crystal  symmetry  system  method  lowest optical phonon frequency at Γ (imaginary shown as negative) [cm^-1]
SnCuPd2  P4/mmm, no. 123  at 6 GPa  vdW-DF3-opt1  106.5
PbGeSi3  R3m, no. 160  -  PET-MAD-S 1.6 (machine-learned potential)  34.79